Computed values

Ga2BeTe4 in I-4 | r²SCAN+rVV10 | unit-cell volume (14 atoms): 396.5 Å³
In7N3Sb4 in R3 | HISS+SOC | cell volume (hexagonal axes): 1006 Å³ | number of formula units Z: 3
Sn3GeO8 in Cmmm | rigid-ion Morse (force field) | conventional cell volume (24 atoms): 270.7 Å³
Heusler Rh2CuSn in Fm-3m | PBE0 | conventional cell volume: 231.8 Å³ | number of atoms in the cell: 16
Bi5SbS9 in Cm | MACE-MPA-0+D3(BJ) (machine-learned potential) | unit cell volume (Z = 2): 764.9 Å³ | volume per atom: 25.50 Å³
MoSc3O6 in Ia-3 | r²SCAN+U | unit cell volume: 960.8 Å³ | number of atoms in the cell: 80
NaCl-type CaTe | PBE+D3(BJ) | unit cell volume: 248.3 Å³ | number of atoms in the cell: 8 | volume per atom: 31.04 Å³
MnLi2F6 in P-31c | MACE-MPA-0 (machine-learned potential) | cell volume: 199.5 Å³ | number of formula units Z: 2 | volume per atom: 11.09 Å³
Cd4Sn4S2Te5Se in P2/m | DFT-r2SCAN | unit cell volume: 439.4 Å³ | number of formula units Z: 1
Pd3Ca in Pm-3m | DFT-r2SCAN | unit cell volume: 68.28 Å³ | number of atoms in the cell: 4
SnSe2 in Ibam | PET-OMAD-S+D3(BJ) (machine-learned potential) | conventional cell volume: 339.2 Å³ | number of formula units Z: 4
D023 ZrAl3 in I4/mmm | SevenNet-l3i5 (machine-learned potential) | cell volume V (16 atoms): 279.8 Å³ | volume per atom: 17.49 Å³